Computed values

According to r²SCAN, tetragonal LaRuBN [P4/nmm] has an absolute value of the nuclear quadrupole coupling constant of ruthenium of 102 MHz, a highest nuclear quadrupole resonance frequency of ruthenium of 30.5 MHz, a V_zz at the B nucleus of -1.35 ×10²¹ V/m², a quadrupole asymmetry parameter for boron of 0.00, an absolute value of the nuclear quadrupole coupling constant of boron of 1.33 MHz and a highest nuclear quadrupole resonance frequency of boron of 0.663 MHz.

According to PBEsol, tetragonal LaHgAsO [P4/nmm] has a formation enthalpy of -1.71 eV per atom.

According to r²SCAN, Sn2AsP [R-3m] has a V_zz at the Sn nucleus of 0.00 ×10²¹ V/m², a V_zz at the As nucleus of 1.29 ×10²¹ V/m², a quadrupole asymmetry parameter for arsenic of 0.00, an absolute value of the nuclear quadrupole coupling constant of arsenic of 9.72 MHz, a highest nuclear quadrupole resonance frequency of arsenic of 4.86 MHz and a V_zz at the P nucleus of -0.57 ×10²¹ V/m².

According to r²SCAN, Ti4V2In5 [P2/m] has a B_0 of 94 GPa.

According to AMSET in r2SCAN, 3C-SiC [F-43m] (temperature: 300, carriers: electrons, doping: 19) has an electron mobility at 300 K (AMSET) of 2988 cm² V⁻¹ s⁻¹, a Seebeck coefficient calculated with AMSET at 300 K and an electron concentration of 10¹⁹ cm⁻³ of -249 μV/K and a maximum n-type power factor at 300 K (AMSET) of 32.1 μW/(cm K²). Experiment gives it an electron mobility of 1000 cm²/(V s) (3C, low field).

At the HSE12s level, orthorhombic Zr₂Ti₃VO₂ [Imm2] (under uniaxial strain of -1.2% in the [010] direction) shows a mean atomic volume of 14.0 Å3/atom.

According to r2SCAN+rVV10, the (110) facet of orthorhombic HgCd₂Te₂Se [Cmc2₁] (HgCdTeSe-terminated, with Cd beneath) has a scalar surface stress ½ Tr f (positive if tensile) of 0.2 N/m.

According to r²SCAN, orthorhombic MgCuAl [Imma] (under 10 GPa pressure) has a minimum optical phonon frequency ω_min at the Γ point (imaginary modes negative) of 120.0 1/cm.

According to r2SCAN + SOC, triclinic C₂₀H₁₆Cd₂N₁₀O₁₆ [P1̄] has a valence-band spin splitting of 0.00 meV, a k-linear spin-splitting coefficient of the valence band of 0.00 eV Å, a conduction-band spin splitting of 0.00 meV and a conduction-band spin-splitting constant α of 0.00 eV Å.

At the r2SCAN+rVV10 with HSE06 band edges level, Cmcm SnSe (010)/P6₃/mmc MoTe₂ (0001) shows a valence-band edge of SnSe above that of MoTe₂ of 0.657 eV and a conduction-band edge of SnSe above that of MoTe₂ of -0.0622 eV.

At the r²SCAN level, Mg2Ga [P-62m] shows a width of the hyperbolic region of 0.00 eV and a mean imaginary part of the interband dielectric function from 800 to 2500 nm of 41.

According to HSE06, a pair made of substitutional germanium on the yttrium site and substitutional silicon on the yttrium site (Ge_Y–Si_Y) in cubic Y₂O₃ has a metastable transition level ε(2+/+) measured from the VBM of 3.82 eV, a metastable transition level ε(2+/+) measured down from the CBM of 1.84 eV, a metastable transition level ε(+/0) measured from the VBM of 2.78 eV, a metastable transition level ε(+/0) measured down from the CBM of 2.87 eV, a metastable transition level ε(0/−) measured from the VBM of 5.10 eV and a metastable transition level ε(0/−) measured down from the CBM of 0.55 eV.

At the r²SCAN level, rhombohedral Sr₄Pt₂Ag [R3̄m] shows a bare Drude plasma energy of 3.03 eV, a lowest plasmon energy ħω_pl of 9.97 eV, a plasmonic quality factor −ε_1/ε_2 at 633 nm of 0.06, a solar absorptance α_s (opaque) of 47 %, a visible light transmittance of a 10 nm film of 38 % and a width of the hyperbolic region of 0.00 eV.

At the r²SCAN level, tetragonal Sc₂Zr₂SbAs [I4mm] shows an imaginary part of the interband dielectric function at 3 eV of 11 and an imaginary part of the interband dielectric function at 5 eV of 9.7.

According to r²SCAN, tetragonal Ba₂MgPd₃As₄ [P4̄m2] has an elastic shear modulus of 36.9 GPa, a Young's modulus of 95.3 GPa, a Poisson's ratio σ of 0.29, a calculated density of 7.00 g/cm3, a bulk modulus −V(∂P/∂V) of 76.6 GPa and a universal elastic anisotropy index of 0.31.

At the PBEsol+DMFT level, orthorhombic MnNiS₄ [Imma] (remark: not the ground state) shows a maximum long-time d-shell magnetic moment in the paramagnetic phase of 2.904 Bohr magnetons and a highest instantaneous on-site magnetic moment of the d electrons of 3.183 Bohr magnetons.

According to r²SCAN, monoclinic Cu₂AuGe₄ [C2/m] has an elastic constant C46 of -1.3 GPa.

At the r2SCAN+rVV10 level, trigonal Co(BrO₄)₂·6H₂O [P3̄m1] shows a V_zz at the Co nucleus of 10.8 ×10²¹ V/m², a quadrupole asymmetry parameter for cobalt of 0.00, an absolute value of the nuclear quadrupole coupling constant of cobalt of 110 MHz, a highest nuclear quadrupole resonance frequency of cobalt of 23.6 MHz, a V_zz at the H nucleus of 3.92 ×10²¹ V/m² and a quadrupole asymmetry parameter for hydrogen of 0.12.

According to r²SCAN, La5PtGe2 [Pbam] has an elastic shear modulus of 26.6 GPa, a Young's modulus of 68.6 GPa, a Poisson's ratio σ of 0.29, a calculated density of 7.22 g/cm3, a bulk modulus −V(∂P/∂V) of 52.9 GPa and a universal elastic anisotropy index of 0.37.

According to r2SCAN+rVV10, triclinic C₁₀H₆N₂O₄ [P1̄] has a B/G of 2.37, a longitudinal sound velocity v_L of 3.46 km/s, a S-wave velocity V_S of 1.80 km/s, a v_m of 2.01 km/s, a T_Debye of 280 K and a κ_L,min of 0.86 W/m·K.

At the r2SCAN with HSE06 band edges level, the oxygen self-interstitial (Oᵢ) in rhombohedral Al₄B₆O₁₅ [R3] (at the defect's most favorable μ limit) shows a formation energy at the VBM for charge state +1 of 2.28 eV, a formation energy at the VBM for charge state 0 of 2.70 eV, a formation energy at the VBM for charge state -1 of 5.26 eV and a formation energy at the VBM for charge state -2 of 8.79 eV.

According to r2SCAN+rVV10, melt-quenched amorphous Si₀.₅₄N₀.₄₆ (ρ = 2.725 g/cm³) (remark: a learned potential made the glass; this method failed its lab check; its conductivities tend to be low) has an Allen–Feldman thermal conductivity κ_AF at T = 100 K of 0.458 W/m·K, an Allen–Feldman thermal conductivity κ_AF at T = 150 K of 0.706 W/m·K, an Allen–Feldman thermal conductivity κ_AF at T = 200 K of 0.880 W/m·K, an Allen–Feldman thermal conductivity κ_AF at T = 250 K of 1.00 W/m·K, an Allen–Feldman thermal conductivity κ_AF at T = 400 K of 1.20 W/m·K and an Allen–Feldman thermal conductivity κ_AF at T = 500 K of 1.26 W/m·K.

At the HSE06 level, orthorhombic GeSi₅ [Imm2] (under uniaxial strain of +2% in the [001] direction) shows a calculated band gap of 0.99 eV.

At the r²SCAN level, tetragonal Ta₂Pd₉Al [P4/mmm] shows a R(450 nm) of 61 %, a R(550 nm) of 64 %, a R(633 nm) of 60 % and a R(650 nm) of 60 %.